Calculated properties

Compound, Symmetry, Method, Average volume per atom [Å3/atom]
cubic La₃Li₃Bi₄, I4̄3d, MACE-MPA-0 (machine-learned potential), 27.0
monoclinic Bi₆S₂Te₇, C2/m, r2SCAN+D3(BJ), 33.2